Simulation summary

Crystal	Symmetry	Theory	Remark	Result
sodium zinc iridium hydride NaZnIrH₆	F-43m	r2SCAN	-	volume of the unit cell (Z = 4) 301.4 Å³; volume per atom 8.373 Å³
lithium barium arsenide Li₄BaAs₂	R-3m	r2SCAN	-	volume of the unit cell (hexagonal axes, 21 atoms) 434.3 Å³; volume per atom 20.68 Å³
scandium indium telluride Sc₂InTe	R3m	LDA	-	volume of the unit cell (hexagonal axes, 12 atoms) 285.4 Å³; volume per atom 23.79 Å³
intermetallic MnPt₆Al₅	C2/m	r2SCAN	-	volume of the unit cell 347.8 Å³; number of formula units Z 2
palladium diselenide (PdSe₂)	Pbcn	r2SCAN	-	volume of the unit cell (12 atoms) 249.4 Å³
bismuth cadmium oxide BiCd₃O₆	R-3	r2SCAN	-	volume of the unit cell (hexagonal axes) 859.2 Å³; number of atoms in the cell 60
barium cobalt oxide BaCo₂O₆	P-31m	HSE06	-	volume of the unit cell (Z = 1) 118.1 Å³
Mn3B4	Immm	r²SCAN+D4	-	volume of the unit cell 112.6 Å³; number of atoms in the cell 14
Ti3ZnAl2	P4/mmm	r2SCAN	-	volume of the unit cell 94.48 Å³; number of formula units Z 1
intermetallic Hf₃In₃Al₂	P-62m	SevenNet-l3i5 (machine-learned potential)	doubtful: it relaxed to a cell whose proportions differ from the given one's by over 8%	volume of the unit cell (8 atoms) 165.5 Å³; volume per atom 20.69 Å³
intermetallic Ti₂Pt	I4/mmm	HSE06	-	volume of the unit cell (Z = 2) 94.21 Å³
Ge₂Te₃	P-31c	r2SCAN	-	volume of the unit cell 722.6 Å³; number of atoms in the cell 20
intermetallic Fe₂Co₂NiPt₃	Fmmm	EAM (force field)	-	volume of the unit cell (Z = 4) 393.3 Å³
barium nickel indium phosphide BaNi₅InP₂	P4/mmm	r2SCAN	-	volume of the unit cell 142.6 Å³; number of formula units Z 1
Hg4Ag	I4/m	SOGGA	-	volume of the unit cell 206.5 Å³; number of formula units Z 2
KBeCmF6	P21/m	r2SCAN	-	volume of the unit cell (18 atoms) 251.6 Å³
intermetallic MgPdZn₂	I4/mmm	r2SCAN	-	volume of the unit cell 118.2 Å³; number of formula units Z 2; volume per atom 14.77 Å³
ordered Mg₀.₅Zn₀.₅HfO₃	R3	LDA	-	volume of the unit cell (hexagonal axes, 30 atoms) 331.8 Å³
molybdenum trisulphide (MoS₃)	P-1	r²SCAN+rVV10	-	volume of the unit cell (16 atoms) 292.0 Å³; volume per atom 18.25 Å³
intermetallic Pu₂Cu₇	R-3m	r2SCAN	-	volume of the unit cell (hexagonal axes, 54 atoms) 831.6 Å³; volume per atom 15.40 Å³
yttrium calcium oxoborate (Ca₄YO(BO₃)₃)	Cm	r2SCAN	-	volume of the unit cell 445.3 Å³; number of formula units Z 2
strontium yttrium oxide (SrY₂O₄)	Fd-3m	r2SCAN	-	volume of the unit cell (56 atoms) 935.2 Å³
Sn₂GeSTe₂	P3m1	PET-MAD-S 1.6 (machine-learned potential)	-	volume of the unit cell 174.0 Å³; number of formula units Z 1
yttrium scandium nitride YScN₂	Cmmm	PBEsol	-	volume of the unit cell (Z = 6) 307.0 Å³; volume per atom 12.79 Å³
vacancy-ordered double perovskite Rb2SeBr6	Fm-3m	r2SCAN	-	volume of the unit cell (36 atoms) 1199 Å³
intermetallic CuAu₂ZnGa	P2₁/m	r2SCAN	-	volume of the unit cell 152.5 Å³; number of formula units Z 2; volume per atom 15.25 Å³
Sc2ZrP2	P-3m1	rev-vdW-DF2	-	volume of the unit cell (Z = 1) 99.75 Å³; volume per atom 19.95 Å³
PdCuSbS₃	P2₁2₁2₁	r²SCAN+rVV10	-	volume of the unit cell 470.4 Å³; number of atoms in the cell 24
magnesium indium gallium sulfide MgInGaS₄	Imma	r2SCAN	-	volume of the unit cell 575.1 Å³; number of formula units Z 4
intermetallic Y₂MnCo	R3m	r²SCAN+rVV10	-	volume of the unit cell (hexagonal axes, 12 atoms) 279.0 Å³
barium tellurate (BaTeO₄)	I4₁/a	MACE-MPA-0 (machine-learned potential)	-	volume of the unit cell (24 atoms) 431.1 Å³
LiBiO3	R-3c	MACE-MPA-0 (machine-learned potential)	-	volume of the unit cell (hexagonal axes, Z = 6) 374.8 Å³; volume per atom 12.49 Å³